Simulation summary

K2MnBr4Cl2 (space group I4/mmm) / r2SCAN+U+rVV10 / quadrupole coupling size (Mn) 11.7 MHz / highest NQR line (Mn) 3.51 MHz / field gradient Vzz (Br) 40.7 ×10²¹ V/m² / field gradient's asymmetry (Br) 0.04 / quadrupole coupling size (Br) 304 MHz / highest NQR line (Br) 152 MHz
C20H44Li2N4 (space group P-1) / r2SCAN+rVV10 / electron mass (at 18° from [1−11]) 1.4 m_e / electron mass (at 17° from the normal to the ab plane) 4.6 m_e / electron mass (at 23° from a) 9.2 m_e
BaMg₂Ni (space group #63) / r²SCAN (remark: metallic, and in good metals electrons carry most of the heat) / bulk over shear modulus 1.74 / longitudinal sound speed 3.71 km/s / transverse sound speed 2.12 km/s / mean sound speed 2.35 km/s / Debye temperature 236 K / minimum lattice thermal conductivity 0.50 W/(m K)
KV₃O₇ (space group #59) / r2SCAN+U / calculated least direct gap 1.21 eV
MnTiSe₄ (space group #12) / r2SCAN+rVV10 / magnetic moment 0.5 μB per atom
Nd2US5 (space group Pnma) / r2SCAN shifted to the HSE06 gap (remark: 4f levels left out) / calculated onset above band gap 0.17 eV / onset of direct absorption at 10 per μm 3.43 eV / direct absorption at 589 nm 2.0 per μm / efficiency of an ideal solar cell 0.5 μm thick by direct absorption 26.1 %
B20 cobalt monosilicide (space group #198) / r²SCAN / mean linear thermal expansion at 300 K 8.7 ppm/K / mean linear thermal expansion from 300 to 1000 K 9.8 ppm/K / fully quasi harmonic thermal expansion at 300 K 9.0 ppm/K / electrons part of thermal expansion 0.1 ppm/K / mean Gruneisen parameter at 300 K 1.86 / thermal pressure at 300 K 6.2 MPa/K; vs measured: linear thermal expansion coefficient = 11.1 10⁻⁶/K (293 to 1073 K)
InSn₂I₅ (space group #140) / r2SCAN+rVV10 / electrons per atom (filled shells, In 5s) 2.0 / band centre from the valence band top (filled shells, In 5s) -2.63 eV / electrons per atom (filled shells, In 5p) 0.9 / electrons per atom (filled shells, Sn 5s) 1.9 / band centre from the valence band top (filled shells, Sn 5s) -5.50 eV / electrons per atom (filled shells, Sn 5p) 1.7
Ba₂GaSbAs (space group #11) / r2SCAN+rVV10 / quadrupole coupling size (Sb) 255 MHz / highest NQR line (Sb) 68.1 MHz / field gradient Vzz (As) 13.3 ×10²¹ V/m² / field gradient's asymmetry (As) 0.85 / quadrupole coupling size (As) 100 MHz / highest NQR line (As) 55.8 MHz
(010) VAlO₃ surface (space group #11), 12.2 Å film / r²SCAN (remark: not the ground state) / surface energy 1.6 J/m²
(011̄5) SrLa₃Te₄ surface (space group #166) / r2SCAN+rVV10 / surface energy 0.7 J/m²
C₅H₅CdCl₃N₄ (space group #14) / r2SCAN+rVV10 / electrons per atom (filled shells, Cd 4d) 10 / band centre from the valence band top (filled shells, Cd 4d) -6.33 eV / electrons per atom (filled shells, C 2p) 2.5 / band centre from the valence band top (filled shells, C 2p) -5.12 eV / electrons per atom (filled shells, N 2p) 3.3 / band centre from the valence band top (filled shells, N 2p) -4.87 eV